First-principles data

With HSE06, we obtain for ordered Si0.5Ge0.5 in P-3m1, trigonal (under biaxial strain of +1.5% in the (0001) plane) a lattice parameter a of 3.966 Å, a unit-cell parameter c of 6.429 Å, a ρ_calc of 3.821 g cm⁻³, an average nearest-neighbor distance ⟨d_NN⟩ of 2.412 Å, a distance from germanium to the closest atom in its first coordination shell of 2.418 Å and a first-shell Ge bond distance (max.) of 2.444 Å.
With r²SCAN, we obtain for Al2Ag2Ba in P4/nmm, tetragonal an unscreened free-carrier plasma energy ħω_p of 4.40 eV, a lowest of the three principal unscreened plasma energies of 3.61 eV, a position of the lowest plasmon resonance of 9.16 eV, a LSPR quality factor −ε′/ε″ (λ = 633 nm) of 0.94, a solar-weighted absorptance of an optically thick sample of 32 % and a visible light transmittance of a 10 nm film of 34 %.
Calculations on Sr3Y8CrF32 in Pm with r²SCAN0 yield a formation energy from the elements of -4.40 eV/atom.
With r²SCAN with HSE06 band edges, we obtain for Sb vacancy in Nb3Sb2Te5 in I-43m (in the growth that favours it most) a formation energy with the Fermi level at midgap of 2.07 eV.
Calculations on VInBeF6 in P1, triclinic with r²SCAN+U+rVV10 yield an in-plane m_e* of 30 m₀, a density of states effective mass for electrons of 16 m₀, an effective density of states for electrons at room temperature of 1.6e+21 per cm³, an energy offset of the next same-spin conduction band of 1.63 eV, a spin splitting between the conduction band edges of 1.27 eV and a hole effective mass m_p* of 6.8 m₀.
Calculations on In2Cu4MnMg in P4/mmm, tetragonal with r²SCAN yield a free-carrier plasma frequency of 6.37 eV, a Fermi velocity v_F (rms) of 9.71 ×10⁵ m/s, a resistivity–mean free path product (ρλ) of 12.8 ×10⁻¹⁶ Ω m², a minimum plasma frequency of 5.84 eV, a largest principal plasma frequency of 6.63 eV and a ρ_0λ along the best axis of 11.9 ×10⁻¹⁶ Ω m².
Calculations on GaSe (010) in Pmn2_1, orthorhombic with r²SCAN+rVV10 yield a specific surface energy of 0.48 J m⁻².
Calculations on Mn at infinite dilution in TiSb2 in I4/mcm, tetragonal with r²SCAN (remark: it replaces Ti; with a chemical potential of -1.25 eV for the replaced atom) yield a solution enthalpy referenced to the pure solute element of 0.27 eV.
With PBEsol, we obtain for CsFeF6 in R-3m (on the lattice of FrFeF6) (remark: without LO-TO splitting) an ω_max(Γ) of 665 cm-1.
Calculations on conduction electrons in In2ZnSe2S2 in P1, triclinic with HSE06 with spin–orbit coupling yield a Seebeck coefficient α for a doping density of 1e+18/cm³ at 900 K of -428 μV K⁻¹, a Seebeck coefficient α for a doping density of 1e+19/cm³ at 900 K of -236 μV K⁻¹ and a Seebeck coefficient α for a doping density of 1e+20/cm³ at 900 K of -87 μV K⁻¹.
With r²SCAN, we obtain for BaTa2F12 in P1 a formation energy from the elements of -3.67 eV/atom.
Calculations on InZn3La in I4mm, tetragonal with r²SCAN yield a volume of 21.2 Å^3/atom.
With r²SCAN, we obtain for ordered Ni3Ge0.5Si0.5 in P4/mmm, tetragonal an imaginary part of the interband dielectric function at 3 eV of 9.5 and an imaginary part of the interband dielectric function at 5 eV of 8.0.
Calculations on WCoSrBaO6 in R3m, rhombohedral with HSE06 yield a theoretical energy band gap of 3.18 eV.
Calculations on VSb3(PO4)6 in R3 with r²SCAN+U yield an elastic modulus c11 of 135 GPa, an elastic modulus c12 of 21.4 GPa, an elastic modulus c13 of 53.3 GPa, an elastic modulus c33 of 117 GPa, an elastic modulus c44 of 56.5 GPa and an elastic modulus c14 of -9.2 GPa.
Calculations on MnMgSiO4 in Imma, orthorhombic with r²SCAN yield a maximum local magnetic moment of 4.07 μ_B, a volume magnetization μ_0M of 0.00 T and an energy gain of the FM state over the most stable alternative spin configuration of -58 meV per magnetic atom.
With r²SCAN+rVV10, we obtain for RhCsS2 in R-3m, rhombohedral an orientationally averaged effective hole mass (harmonic average) of 1.042 m₀.
Calculations on TaRbF6 in Fm-3m, cubic (+1% axial strain in the [001] direction) with SG4 yield a static ε_r of 3.7.
With r²SCAN+rVV10, we obtain for monoclinic alumina(100) covered by mercuric iodide (001) an interface separation energy of 0.203 J m⁻², a minimum interfacial distance of 3.31 Å and a dipole potential step across the interface of -0.0310 eV.
Calculations on HfNF in R-3m, rhombohedral with sX-LDA yield a theoretical E_g^dir of 3.105 eV.
With r²SCAN, we obtain for Al5Mg7La in Imm2, orthorhombic an imaginary part of the interband dielectric function at 3 eV of 10 and an imaginary part of the interband dielectric function at 5 eV of 2.6.
With r²SCAN, we obtain for Ga3AgCa in I-4m2, tetragonal (lattice fixed to that of CaMgGa3) a ρ_0 × λ (∥ c) of 15.76 10⁻¹⁶ Ω m².
With r²SCAN, we obtain for Au2NdGe2 in I4/mmm, tetragonal an unscreened free-carrier plasma energy ħω_p of 5.24 eV, a lowest of the three principal unscreened plasma energies of 5.04 eV, a position of the lowest plasmon resonance of 14.57 eV, a solar-weighted absorptance of an optically thick sample of 43 %, a visible light transmittance of a 10 nm film of 26 % and a spectral width of the hyperbolic regime of 0.00 eV.
Calculations on InPt2Y in P2_1/m, monoclinic with r²SCAN yield a product of resistivity and electron mean free path along the least favourable axis of 30.4 ×10⁻¹⁶ Ω m².